Simulation summary

monoclinic barium orthotitanate (P2$_1$/c, no. 14); PBE0; PBE0 band gap 6.47 eV